DFT results

[DFT (r2SCAN)] Sc₄Pd₂CuAl in R3̄m: asymmetry parameter of the electric field gradient at Al = 0.00, absolute value of the nuclear quadrupole coupling constant of aluminum = 1.92 MHz, position of the highest-frequency peak in the aluminum NQR spectrum = 0.576 MHz
[DFT (r2SCAN)] AcOsAl₄Si₂ in P4/mmm: asymmetry parameter of the electric field gradient at Si = 0.00
[DFT (r2SCAN)] ordered Hf₀.₅Zr₁.₅Pt in P4mm: asymmetry parameter of the electric field gradient at Hf = 0.00
[DFT (r2SCAN)] HfIrAuZn in I4̄m2: asymmetry parameter of the electric field gradient at Hf = 0.00, EFG tensor eigenvalue Vzz for Zn = 1.21 ×10²¹ V/m², asymmetry parameter of the electric field gradient at Zn = 0.00
[DFT (r2SCAN)] AgAu₄Zn₈ in Pmm2: asymmetry parameter of the electric field gradient at Ag = 0.96
[DFT (r2SCAN)] Ba₅Au₂Zn in I4/mcm: asymmetry parameter of the electric field gradient at Zn = 0.00
[DFT (r2SCAN)] Tl₃MgHg₂F₉ in P3̄m1: asymmetry parameter of the electric field gradient at Mg = 0.00
[DFT (r2SCAN)] Ti₂MnCoPt₂Al₂ in P4̄m2: asymmetry parameter of the electric field gradient at Co = 0.00